C$_{10}$H$_{8}$I$_{2}$N$_{2}$Pd [C2/c, monoclinic] / r²SCAN+rVV10 / unit-cell volume 1155 Å³ / number of formula units Z 4 / volume per atom 12.55 Å³
FeCoPd$_{4}$Cu$_{10}$ [C2/m, monoclinic] / r2SCAN / unit cell volume (32 atoms) 404.1 Å³ / volume per atom 12.63 Å³
PbAu$_{2}$F$_{8}$ [I4/m, tetragonal] / HSE06 / cell volume V 403.3 Å³ / number of formula units Z 2
LaPd4Zn [F-43m] / r²SCAN+D3(BJ) / unit cell volume 427.7 Å³ / number of atoms in the cell 24 / volume per atom 17.82 Å³
LaNiSi2 [Cmcm] / SevenNet-0 (machine-learned potential) / unit cell volume (16 atoms) 288.9 Å³
In [I4$_{1}$/acd, tetragonal] / r2SCAN / unit cell volume (16 atoms) 436.5 Å³ / volume per atom 27.28 Å³
Li7Er2V3 [P2/m] / PBE / unit-cell volume (12 atoms) 237.6 Å³ / volume per atom 19.80 Å³
Zr$_{7}$Pb$_{2}$C$_{6}$ [P$\bar{3}$m1, trigonal] / r2SCAN / unit cell volume 238.2 Å³ / number of formula units Z 1 / volume per atom 15.88 Å³
LiLuOSe [P4/nmm] / r2SCAN / unit cell volume (Z = 2) 129.6 Å³
ZrWO5 [C2/m] / r²SCAN+rVV10 / unit-cell volume 398.2 Å³ / number of formula units Z 4
Na$_{2}$UTiO$_{6}$ [R3, rhombohedral] / r2SCAN / unit cell volume (hexagonal axes, Z = 3) 401.1 Å³ / volume per atom 13.37 Å³
NbNi$_{4}$ [I4/m, tetragonal] / LDA / cell volume 113.9 Å³ / number of formula units Z 2
InGa2 [I4/mmm] / HSE06 (remark: doubtful: it relaxed to a cell whose proportions differ from the given one's by over 8%) / unit-cell volume (6 atoms) 127.0 Å³
Cu$_{2}$InAlO$_{4}$ [P$\bar{3}$m1, trigonal] / PBE / cell volume V 97.53 Å³ / number of formula units Z 1
Ta2NbV3Ge4 [Amm2] / r2SCAN / conventional cell volume 305.8 Å³ / number of formula units Z 2
BaPb [P-1] / r2SCAN / unit cell volume (8 atoms) 306.6 Å³
TaFeCoPt [Pmmm, orthorhombic] / r2SCAN / cell volume V 53.76 Å³ / number of atoms in the cell 4
MgB$_{2}$SnO$_{6}$ [R$\bar{3}$, rhombohedral] / SevenNet-0 (machine-learned potential) / unit cell volume (hexagonal axes) 298.8 Å³ / number of atoms in the cell 30
Hf$_{4}$Si$_{3}$Ge [Pmm2, orthorhombic] / HSE06 / conventional cell volume 161.9 Å³ / number of formula units Z 1
Y$_{2}$Te$_{2}$S [R$\bar{3}$m, rhombohedral] / PBE+D3(BJ) / unit cell volume (hexagonal axes, 15 atoms) 433.0 Å³
B8 BeTe / MACE-MPA-0 (machine-learned potential) / conventional cell volume 75.51 Å³ / number of formula units Z 2 / volume per atom 18.88 Å³
Na$_{2}$LiDyCl$_{6}$ [R3, rhombohedral] / r²SCAN+rVV10 / unit cell volume (hexagonal axes, Z = 3) 710.4 Å³ / volume per atom 23.68 Å³
KAg2InSb2 [P21/m] / PBE / cell volume 358.7 Å³ / number of atoms in the cell 12
V6GeAs [Pm-3] / r2SCAN / cell volume V 105.2 Å³ / number of formula units Z 1